Formula, Symmetry, Method, Result
rhombohedral Ca2PtNi3, No. 166, r2SCAN, volume of the conventional unit cell (hexagonal axes) 286.4 Å³; number of formula units Z 3; volume per atom 15.91 Å³
B2 NiHf, No. 221, mBEEF, unit cell volume 30.77 Å³; number of atoms in the cell 2
TaCu, P4/nmm, MS-PBEl, cell volume (4 atoms) 59.41 Å³; volume per atom 14.85 Å³
tetragonal Pb2ZrTiO6 (PZT 50/50), No. 99, PBEsol, unit cell volume (10 atoms) 135.4 Å³